Simulation summary

We ran GGA-PBE on Ga6NP5 (C222) and found that its unit cell volume is 457.6 Å³ and its number of atoms in the cell is 24. We ran GFN1-xTB (tight binding) on PbSi5N8 (F-43m) and found that its unit cell volume is 555.3 Å³ and its number of atoms in the cell is 56. When Hf2Te3SCl4 (Cm) is calculated with rev-vdW-DF2, the unit cell volume is 533.7 Å³ and the number of formula units Z is 2. When C15H15CuN2O6P (P-1) is calculated with r2SCAN+rVV10, the unit cell volume is 763.2 Å³, the number of atoms in the cell is 80 and the volume per atom is 9.540 Å³. We ran r²SCAN on majindeite (Mg2Mo3O8) and found that its unit cell volume is 284.4 Å³ and its number of formula units Z is 2. When NbW2CN2 (P-6m2) is calculated with GGA-PBEsol, the unit cell volume is 61.94 Å³, the number of formula units Z is 1 and the volume per atom is 10.32 Å³. When half-Heusler ZrNiSn (F-43m) is calculated with r2SCAN+rVV10, the unit cell volume (12 atoms) is 226.6 Å³. We ran r²SCAN on Mg2CdZnSe4 (Cm) and found that its unit cell volume is 416.2 Å³ and its number of formula units Z is 2. When NiIn2 (Fm-3m) is calculated with GGA-PBEsol, the unit cell volume is 230.3 Å³ and the number of atoms in the cell is 12. When Sr6Ag2In (Immm) is calculated with r²SCAN, the unit cell volume is 1385 Å³ and the number of atoms in the cell is 36. We ran GGA-PBEsol on Na2LiCu3Si6 (R32) and found that its unit cell volume (hexagonal axes, Z = 3) is 760.0 Å³. We ran r2SCAN+rVV10 on SnO2Se2Cl8 (C2/c) and found that its unit cell volume is 1327 Å³, its number of formula units Z is 4 and its volume per atom is 25.51 Å³. We ran LDA on B2 PdCu and found that its unit cell volume (Z = 1) is 25.14 Å³. We ran PET-MAD-S 1.6+D3(BJ) (machine-learned potential) on Bi4Te3SSe2 (Pm) and found that its unit cell volume is 312.6 Å³, its number of atoms in the cell is 10 and its volume per atom is 31.26 Å³. We ran rVV10 on PbZnO2 (Pmma) and found that its unit cell volume (Z = 2) is 146.0 Å³. We ran HSE on HfZr5Rh4Cu2 (I4mm) and found that its unit cell volume is 417.7 Å³ and its number of formula units Z is 2.